Crystal, Space group, System, Method, Remark, Substitution energy E_sub [eV]
Ag3In4Sn, P3m1, "Sb substituting for Sn, 1 in 4", HSE06, doubtful: it includes the strain energy of another functional's geometry, 0.23
Hf2ZrVN4, R3m, "Ta substituting for Hf (site 2 of 2), 1 in 8", PET-OMat-S (machine-learned potential), "doubtful: the cells may differ in a second way, such as a distortion that only some of them made, so their differences needn't come from the stated change", 1.56
PtLaMg, "P4/nmm, tetragonal", "Au atom occupying a Pt lattice site, 1 in 8", MACE-MPA-0 (machine-learned potential), -, 0.83
HHgOF, "P2_12_12_1, orthorhombic", "Br atom occupying an O lattice site, 1 in 8", rVV10, -, 1.31
TiZrSe4, "P2/m, monoclinic", "W atom occupying a Ti lattice site, 1 in 4", GAM, doubtful: it includes the strain energy of another functional's geometry, 3.25
chalcopyrite CdSnAs2, I-42d, "Mg substituting for Cd, 1 in 8", PBEsol, -, -0.73
HfTiO4, Pnc2, "Sc substituting for Ti, 1 in 4", LDA, doubtful: it includes the strain energy of another functional's geometry, 1.52
Hg2CdS3, "C2, monoclinic", "Ga atom occupying a Hg lattice site, 1 in 8", HSE06+D3(BJ), doubtful: it includes the strain energy of another functional's geometry, 0.23
Al3GaB2P6, "C2, monoclinic", "As atom occupying a P lattice site (next to 2 Al and 2 B), 1 in 18", PBEsol, doubtful: the cell isn't fully relaxed, 0.39
hcp Fe, P63/mmc, "Zn substituting for Fe, 1 in 36", r2SCAN, doubtful: it includes the strain energy of another functional's geometry, -5.30
GaIn4ScN6, "P3, trigonal", "Pb atom occupying an In lattice site (site 1 of 2), 1 in 12", PET-OMat-S (machine-learned potential), -, 1.77
BiAsSe, "Pnma, orthorhombic", "Sn atom occupying an As lattice site, 1 in 8", PET-MAD-S 1.6 (machine-learned potential), -, 0.36
chalcopyrite AISe, -, "Cr atom occupying an In lattice site, 1 in 8", PET-OMat-S+D3(BJ) (machine-learned potential), -, 1.05
CuAu3, "Pm-3m, cubic", "Bi atom occupying an Au lattice site, 1 in 24", SG4, -, 0.79
Ga3N2P, "Imm2, orthorhombic", "Si atom occupying a P lattice site, 1 in 5", PET-MAD-S 1.6+D3(BJ) (machine-learned potential), -, 1.51
rock-salt manganese mononitride, -, "Pb atom occupying a Mn lattice site, 1 in 16", SCAN+rVV10, not the ground state; doubtful: it includes the strain energy of another functional's geometry, 5.57
GaTi2C MAX phase, "P6_3/mmc, hexagonal", "Se atom occupying a C lattice site, 1 in 8", PBEsol, -, 1.97
AlIn6P5Sb2, "P1, triclinic", "As atom occupying a Sb lattice site (site 1 of 2), 1 in 4", r2SCAN+D3(BJ), doubtful: it includes the strain energy of another functional's geometry, -0.53
Al3Fe2Si, "Fd-3m, cubic", "Sb atom occupying a Fe lattice site, 1 in 8", WC, doubtful: it includes the strain energy of another functional's geometry, 3.96
Mo2Ta, "P-3m1, trigonal", "W atom occupying a Mo lattice site (next to 2 Mo and 6 Ta), 1 in 24", HSE06, -, 0.17
thortveitite-type scandium digermanate, "C2/m, monoclinic", "W atom occupying a Ge lattice site, 1 in 6", MS0, doubtful: it includes the strain energy of another functional's geometry, 2.12
Mg3Nb6O11, P-3m1, "As substituting for O (next to 1 Mg and 3 Nb), 1 in 22", r2SCAN+D3(BJ)-ATM, -, 6.28
TeAsI, "C2/m, monoclinic", "P atom occupying an As lattice site, 1 in 12", rVV10, -, 0.44
Co2VSi3, "R3m, rhombohedral", "Ni atom occupying a Co lattice site (next to 7 Si and 1 V), 1 in 8", HSE06, -, -0.66